First-principles data

Q: What does r2SCAN meta-GGA give for Y₂VCoSi₂C [Cm]?
A: The energy above the hull (EAH) is 63 meV atom⁻¹, the cohesive energy of the solid is 5.63 eV atom⁻¹, the DOS at EF is 0.46 per eV per atom, the Sommerfeld parameter γ from the bare DOS at EF is 7.63 mJ/(mol K²) and the density is 5.25 g/cc.